Computed values

With r²SCAN+rVV10, we obtain for Ba4N2Br (R-3m, #166) a first-stage gravimetric Mg uptake capacity of 5.5 %.